Compound & Symmetry & Theory & Sommerfeld coefficient [mJ/(mol K²)] \\
\hline
dimolybdenum nitride (Mo2N) & Pmmn & PBEsol+DMFT & 2.907 \\